HgZn3SeTeS2 (space group Pmm2) by HSE06 hybrid DFT -> mean nearest-neighbour (NN) distance of sulfur for a coordination number of 4 2.437 Å